Simulation summary

Ag1 Al1 Mo5 Ru1 (Pmm2, orthorhombic) by PET-OMat-S (machine-learned potential) → GH 70.81 GPa, VRH Young's modulus 190.9 GPa, VRH Poisson's ratio 0.348, aggregate compressional wave velocity VP 5.623 km s⁻¹, polycrystalline shear wave velocity 2.714 km s⁻¹, θD from elastic constants 364.6 K
Al0.8Zr0.2O1.16N0.29 on a 4H-SiC substrate by r2SCAN with hybrid band edges (remark: a learned potential made the glass; this method failed a lab check: barrier for electrons) → CBO (Al0.8Zr0.2O1.16N0.29 relative to 4H-SiC) 0.517 eV
C20H22Br2N2O2 (P-1, triclinic) by r2SCAN+rVV10 → average net Bader charge per C atom 0.11 e, average net Bader charge per H atom 0.20 e, average net Bader charge per O atom -1.23 e, average net Bader charge per N atom -1.34 e, average net Bader charge per Br atom -0.74 e
Fe1 La2 N3 (Immm, orthorhombic) by DFT-r2SCAN → C44 93.5 GPa, C55 76.1 GPa, C66 83.0 GPa
Mg3Zr4 (P63/m) by DFT-r2SCAN → λ at the reflectance dip 620 nm, dip reflectivity R_dip 55 %
Cr2 Ga1 O8 Rb1 (C2/m, monoclinic) by DFT-r2SCAN → rms vibrational amplitude of rubidium along a single axis at T = 298 K 0.152 angstrom, rms vibrational amplitude of gallium along a single axis at T = 298 K 0.096 angstrom, rms vibrational amplitude of chromium along a single axis at T = 298 K 0.094 angstrom, rms vibrational amplitude of oxygen along a single axis at T = 298 K 0.128 angstrom
Al1 Pt6 Y2 (C2/m, monoclinic), -0.75% biaxial strain in the (001) plane by DFT-PBEsol → DOS within ~0.2 eV of EF 0.450 states/eV per atom, strain energy Es 1.993 meV per atom, avg. in-plane stress (+ = tension) -2.412 GPa
hexagonal antiperovskite Ba3SbN by diffusion Monte Carlo on cohesion (with LDA's fixed nodes, against r2SCAN+rVV10) → ΔE_coh (DMC − DFT) -0.35 eV per atom
Al2 Ce3 I2 (C2/m, monoclinic), (20-1) surface, outermost layer I, subsurface Ce by r2SCAN+rVV10 → half the trace of the surface stress tensor (tensile positive) 0.9 N/m
CaCl2-type CaBr2 (Pnnm, orthorhombic) by r2SCAN+rVV10 → effective hole mass parallel to b 2.0 m₀, mh* (∥ a) 2.2 m₀, hole effective mass along the c axis 2.9 m₀
Co1 Pu1 Sb1 (F-43m, cubic) by DFT-r2SCAN → energy above hull (E_hull) 126 meV per atom, E_coh 4.06 eV per atom, volumetric mass density 10.81 g cm⁻³, formation energy with SOC -0.567 eV per atom
Pt2 Sb3 Sn1 (Pm, monoclinic) by DFT-r2SCAN → Drude plasma energy ħΩ_p 3.80 eV, Fermi velocity vF (rms) 7.67 ×10⁵ m/s, product of electrical resistivity ρ and carrier mean free path λ 27.1 ×10⁻¹⁶ Ω m², smallest principal plasma frequency 2.48 eV, largest intraband plasma frequency 4.92 eV, product of resistivity and electron mean free path along the most favourable axis 16.2 ×10⁻¹⁶ Ω m²
Cl3 I1 (P2_1/c, monoclinic), H_{i} defect by r2SCAN+rVV10 with HSE06 band edges → zero-phonon line energy E_ZPL for capture of an electron by the defect with charge +1 1.57 eV, Franck–Condon shift for electron capture at charge +1 1.20 eV, mean phonon energy ħω for electron capture at q = +1 24 meV, lower-bound Huang-Rhys factor for capture of an electron by the defect with charge +1 50.3, classical ΔEb for nonradiative electron capture at charge +1 0.03 eV
Cr1 Mn4 S8 (R-3m, rhombohedral) by DFT-r2SCAN → Mn 3d orbital occupancy per atom 5.2, occupied Mn 3d band center relative to the Fermi level -3.98 eV, Cr 3d orbital occupancy per atom 4.7, occupied Cr 3d band center relative to the Fermi level -3.07 eV, S 3p orbital occupancy per atom 4.7, occupied S 3p band center relative to the Fermi level -3.81 eV
Bi2 Ca1 O6 Pd1 (R3, rhombohedral) by DFT-PBEsol → frequency of the lowest Γ-point optical mode (negative values denote imaginary frequencies) 76.90 cm^-1
Hf5 Rh3 (P4/mmm, tetragonal) by DFT-r2SCAN → average net Bader charge per Hf atom 1.07 e, average net Bader charge per Rh atom -1.62 e